Computed values

1. CaFe6Al6 in Immm: r²SCAN shear modulus 80.3 GPa, Young's modulus 195 GPa, Poisson ratio 0.22, density 4.83 g/cm³, hydrostatic bulk modulus 114 GPa, universal anisotropy index 0.86
2. melilite-type Sr2MnGe2OS6: r²SCAN magnetic moment 0.00 μB per atom
3. KB3S5 in P1: r2SCAN+rVV10 calculated Kane energy of the transition across the least direct gap 0.96 eV
4. HfIrZn in Pnma, (001) surface: r²SCAN surface energy 2.03 J/m²
5. monolayer PbI2 on Ni(111): r2SCAN+rVV10 unrelaxed work of separation 0.601 J/m², spacing 2.539 Å, work function of the contact 4.828 eV, change of vacuum level on adding the sheet -0.932 eV
6. P-6m2 WN(10-10) on I-42m Cu2CdGeTe4(001): r2SCAN+rVV10 with HSE06 band edges (remark: this method failed a lab check: a barrier's change between two metals on one substrate) electron barrier 0.46 eV, hole barrier 0.06 eV
7. P63/mmc Dy(10-10) on Ia-3 Gd2O3(110): r2SCAN+rVV10 shortest distance across 2.14 Å, interface dipole 2.27 eV
8. Ag2MgSiSe3S in Pc: r²SCAN volume 24.3 Å³ per atom
9. Y3Cu9Al2 in Immm: r²SCAN volume 15.9 Å³ per atom
10. HgZn4SeTe4 in Cm: GLLB-SC calculated smallest direct gap 0.922 eV
11. SnSiS2Te2 in P2_1: MS0 onset of strong absorption (10 per μm) 2.025 eV, reflectance at 589 nm 28.32 %, refractive index at 589 nm 3.160, extinction coefficient at 589 nm 0.574, refractive index at 193 nm 2.044, extinction coefficient at 193 nm 1.872
12. Mg2Ag7InSb2 in Cmmm: r²SCAN quadrupole coupling size (In) 34.6 MHz, highest NQR line (In) 5.52 MHz, field gradient Vzz (Sb) 18.0 ×10²¹ V/m², field gradient's asymmetry (Sb) 0.31, quadrupole coupling size (Sb) 236 MHz, highest NQR line (Sb) 69.6 MHz
13. Rh6SiB2 in Immm: r²SCAN interband ε2 (3 eV) 18, interband ε2 (5 eV) 7.6
14. YAlF6 in R-3: r²SCAN calculated band gap 8.47 eV
15. Li2Mn2GaTe5 in C2: r²SCAN volume 30.6 Å³ per atom
16. ordered GaTe0.5Se0.5 in Pnma, 2D sheet, 1L: HSE06+D3 cleavage energy 0.17 J/m²
17. Cs2LiTlBr6 in Fm-3m: HSE06 calculated least direct gap 1.61 eV, calculated band gap with spin-orbit coupling 1.50 eV, calculated least direct gap with spin-orbit coupling 1.50 eV
18. BaNi2As4 in I4/mmm: r²SCAN reflectance (450 nm) 36 %, reflectance (550 nm) 43 %, reflectance (633 nm) 54 %, reflectance (650 nm) 56 %
19. Ti2PbC MAX phase: r²SCAN volume 15.6 Å³ per atom
20. In2SeS2 in P-3m1: r2SCAN+rVV10 elastic constant (C11) 120 GPa, elastic constant (C12) 39.7 GPa, elastic constant (C13) 16.8 GPa, elastic constant (C33) 39.0 GPa, elastic constant (C44) 11.4 GPa, elastic constant (C14) 4.2 GPa
21. Ca2InBi6 in C2/m: r2SCAN+rVV10 shear modulus 14.4 GPa, Young's modulus 38.1 GPa, Poisson ratio 0.32, density 8.65 g/cm³, hydrostatic bulk modulus 31.9 GPa, universal anisotropy index 3.6
22. Ta5Si3 on top of Ge(001): r²SCAN interface energy 1.40 J/m²
23. C16H16N2O5S in P-1: r2SCAN+rVV10 field gradient Vzz (S) 4.99 ×10²¹ V/m², field gradient's asymmetry (S) 0.19, quadrupole coupling size (S) 8.38 MHz, highest NQR line (S) 4.22 MHz
24. Cu2AlSeS2 in Cc: r²SCAN band centre from the Fermi level (filled shells, S 3p) -3.95 eV